When SnFeF6 (P-1, No. 2) is calculated with r2SCAN+U, the formation energy relative to the convex hull is 0.0 meV atom⁻¹, the calculated density is 4.36 g/cm3 and the formation energy E_f calculated with spin–orbit coupling (SOC) is -2.673 eV atom⁻¹.

When WPaO4 (I-4m2, No. 119) is calculated with HSE06 hybrid DFT, the max. abs. magnetic moment per W atom (within atomic spheres) is 1.31 Bohr magnetons.

We ran DFT-LDA on Hg2Cd (I4/mmm) (compare: elements) and found that its volume in the local-density approximation is 21.38 Å³ per atom and its E_f (LDA) is -0.018 eV atom⁻¹.

We ran r2SCAN+SOC on ordered Cd0.5Zn0.5Se (Pmn21, No. 31) and found that its thermopower S (undoped, T = 900 K) is -569 μV/K.